When rhombohedral ordered In$_{1.5}$Al$_{0.5}$O$_3$ (R$\bar{3}$, no. 148) is calculated with r²SCAN, the volume of the unit cell (hexagonal axes) is 709.2 Å³ and the number of atoms in the cell is 60.